Computed values

Sn₂Ta₆Cs₃Sb₄ [C2/m, No. 12] was studied in r²SCAN+rVV10, where its unit cell volume equals 883.5 Å³ and its number of formula units Z equals 2. Ga₂CuAsSe₂ [I4̄m2, No. 119] was studied in r2SCAN, where its cell volume equals 265.8 Å³, its number of atoms in the cell equals 12 and its volume per atom equals 22.15 Å³. Ru₄ZrMg [F4̄3m, No. 216] was studied in r2SCAN, where its unit cell volume (Z = 4) equals 383.6 Å³. Within r²SCAN+rVV10, Ag₂SiSe₂S [Cmc2₁, No. 36] is found to have a volume of the conventional unit cell (Z = 4) of 548.4 Å³. EuOH [R-3m] was studied in r2SCAN, where its volume of the unit cell (hexagonal axes) equals 244.3 Å³ and its number of atoms in the cell equals 18. CdBa₂I₃Br₃ [P31m, No. 157] was studied in r²SCAN+rVV10, where its conventional cell volume equals 319.5 Å³ and its number of formula units Z equals 1. Mg₂CdSe₃ [Immm, No. 71] was studied in optB86b-vdW, where its volume of the conventional unit cell (12 atoms) equals 257.7 Å³. Within SCAN+rVV10, HgZn3Se4 [P-4m2] is found to have a conventional cell volume of 190.8 Å³ and a number of formula units Z of 1. Within r²SCAN+U+rVV10, FeHBr₄ [Cc, No. 9] is found to have a unit-cell volume of 690.2 Å³ and a number of atoms in the cell of 24. Within HSE06, Pd₃PtW₂ [Pmm2, No. 25] is found to have a conventional cell volume (6 atoms) of 88.64 Å³ and a volume per atom of 14.77 Å³. Ga₄Ca₂Se₅S₃ [P1, No. 1] was studied in PBEsol, where its volume of the unit cell equals 326.6 Å³ and its number of formula units Z equals 1. Within PBEsol, GaAs [Cmc2₁, No. 36] is found to have a unit cell volume of 181.1 Å³ and a number of atoms in the cell of 8. PdCoFe₂ [P4/mmm, No. 123] was studied in PET-OMat-S (machine-learned potential), where its unit cell volume equals 50.74 Å³ and its number of atoms in the cell equals 4. Zr4GaSi [I422] was studied in MACE-MPA-0 (machine-learned potential), where its conventional cell volume (12 atoms) equals 237.4 Å³. Sn₂YMg [P4/mmm, No. 123] was studied in r2SCAN, where its unit cell volume (4 atoms) equals 98.62 Å³. AlZnHf₄N₂ [P6̄m2, No. 187] was studied in PBEsol, where its unit-cell volume (8 atoms) equals 122.5 Å³. Hf₂YN₃ [P3̄m1, No. 164] was studied in PET-OMAD-S (machine-learned potential), where its cell volume V equals 72.85 Å³ and its number of atoms in the cell equals 6. Within r²SCAN+rVV10, SnNa₄GeBr₂Cl₆ [P1, No. 1] is found to have a unit-cell volume of 361.8 Å³ and a number of formula units Z of 1. Within SCAN, YRbTe₂ [R3m, No. 160] is found to have a unit-cell volume (hexagonal axes) of 451.7 Å³ and a number of formula units Z of 3. Within HSE06, MgCd₅Se₄Te₂ [P3m1, No. 156] is found to have a unit-cell volume (12 atoms) of 367.1 Å³ and a volume per atom of 30.59 Å³. C₆Br₆ [P2₁/c, No. 14] was studied in r²SCAN+D4, where its unit cell volume equals 527.3 Å³ and its number of atoms in the cell equals 24. Within r2SCAN, AgNa₂Cl [Cmcm, No. 63] is found to have a unit cell volume (Z = 4) of 385.3 Å³. Within PBEsol, Si₃CGe₂ [I4̄m2, No. 119] is found to have a cell volume V (12 atoms) of 205.3 Å³ and a volume per atom of 17.11 Å³. Al₃Pa [R3̄m, No. 166] was studied in r2SCAN, where its volume of the unit cell (hexagonal axes) equals 701.6 Å³ and its number of atoms in the cell equals 36.